Calculated properties

When YNiPb2 intermetallic (Cmcm) is calculated with r²SCAN, the conventional cell volume is 385.5 Å³ and the number of atoms in the cell is 16. We ran PET-MAD-S 1.6 (machine-learned potential) on Al2NP (P3m1) and found that its unit cell volume (4 atoms) is 59.59 Å³. We ran GGA-PBEsol on the magnesium nickel silver germanide MgNi2AgGe2 (Pmn21) and found that its volume of the conventional unit cell (Z = 2) is 178.5 Å³. When α-divanadium pentoxide is calculated with r²SCAN, the unit cell volume is 178.4 Å³ and the number of atoms in the cell is 14. When VW2 (I4/mmm) is calculated with r²SCAN, the unit cell volume (Z = 2) is 89.57 Å³. We ran HSE06+D3(BJ) on tellurium(IV) oxide (P42/mbc) and found that its conventional cell volume (24 atoms) is 376.6 Å³. We ran PET-MAD-S 1.6+D3(BJ) (machine-learned potential) on K2CdThTe3S (Pm) and found that its volume of the unit cell (Z = 1) is 278.3 Å³. When ordered Zr0.8Ti0.2N (C2/m) is calculated with GGA-PBE, the volume of the unit cell (20 atoms) is 233.3 Å³. When MgPtCu4 intermetallic (F-43m) is calculated with r²SCAN, the volume of the unit cell is 313.7 Å³ and the number of atoms in the cell is 24. When Ga4SbAsBi2 (I-4) is calculated with r²SCAN, the volume of the conventional unit cell (16 atoms) is 458.4 Å³. We ran SevenNet-l3i5 (machine-learned potential) on MnZn12 intermetallic (Im-3) and found that its cell volume is 397.3 Å³ and its number of atoms in the cell is 26. We ran r²SCAN on BaWCu2 intermetallic (Pmma) and found that its unit cell volume (Z = 20) is 1798 Å³. When CsCl-type AlPd is calculated with MEAM (force field), the unit-cell volume is 26.47 Å³ and the number of formula units Z is 1. We ran rSCAN on MgRhPdZn (F-43m) and found that its conventional cell volume is 227.1 Å³ and its number of formula units Z is 4. We ran MS0 on Al3B2As5 (R3m) and found that its unit cell volume (hexagonal axes, Z = 3) is 578.3 Å³. When Li2Sc2SiS6 (Cc) is calculated with HSE, the cell volume (44 atoms) is 962.6 Å³ and the volume per atom is 21.88 Å³. We ran r²SCAN+SOC on InGeGaTe3 (I4mm) and found that its cell volume V (Z = 2) is 338.8 Å³. When jamesonite (Pb4FeSb6S14) is calculated with BLYP (remark: it relaxed far from the starting structure), the cell volume V is 1443 Å³ and the number of atoms in the cell is 50. When the cobalt nickel silicide CoNiSi2 (Pmc21) is calculated with PET-OMat-S (machine-learned potential), the volume of the conventional unit cell (8 atoms) is 95.33 Å³. When the titanium zinc tin carbide Ti4ZnSnC2 (P-6m2) is calculated with GGA-PBE, the unit cell volume (Z = 1) is 116.0 Å³ and the volume per atom is 14.50 Å³. We ran PET-MAD-S 1.6+D3(BJ) (machine-learned potential) on CdI2-type hafnium(IV) sulfide and found that its unit-cell volume (Z = 1) is 67.09 Å³. We ran r²SCAN on Sc4O4SeS2 (Pc) and found that its unit-cell volume is 321.2 Å³ and its number of formula units Z is 2. We ran r²SCAN on the lanthanum nickel arsenide La5Ni2As (Cc) and found that its volume of the conventional unit cell is 882.9 Å³, its number of formula units Z is 4 and its volume per atom is 27.59 Å³. We ran DFT-LDA on lithium azide (C2/m) and found that its cell volume (Z = 2) is 78.94 Å³ and its volume per atom is 9.868 Å³. When ordered Sn0.25Ge0.25Si0.5 (P-1) is calculated with r²SCAN, the unit-cell volume (80 atoms) is 1952 Å³. We ran r²SCAN on Sc3Ni8Pd intermetallic (R3m) and found that its volume of the unit cell (hexagonal axes) is 469.1 Å³ and its number of formula units Z is 3. When TaIr7 intermetallic (P-6m2) is calculated with r²SCAN, the unit-cell volume is 581.2 Å³ and the number of atoms in the cell is 40. When Sr3Fe3TaSi2O14 (P321) is calculated with HSE, the cell volume is 309.8 Å³, the number of formula units Z is 1 and the volume per atom is 13.47 Å³. When SrCeMnCrO6 (P21) is calculated with r²SCAN+U, the volume of the conventional unit cell (20 atoms) is 232.6 Å³. We ran r²SCAN+rVV10 on vanadium monotelluride (P4/nmm) and found that its unit-cell volume (Z = 2) is 102.3 Å³. When the cesium telluride Cs2Te3 (Cmc21) is calculated with r²SCAN, the cell volume is 941.2 Å³, the number of formula units Z is 4 and the volume per atom is 47.06 Å³. We ran r²SCAN+rVV10 on In8As7P (F-43m) and found that its volume of the unit cell is 1777 Å³, its number of formula units Z is 4 and its volume per atom is 27.77 Å³.